Simulation summary

Hf3ZrTa2W2Si4 (Pm)
functional: MACE-MPA-0 (machine-learned potential)
volume of the conventional unit cell: 204.8 Å³
number of atoms in the cell: 12
volume per atom: 17.06 Å³

In₆NP₅ (Pmm2)
functional: GFN1-xTB (tight binding)
volume of the conventional unit cell: 299.1 Å³
number of formula units Z: 1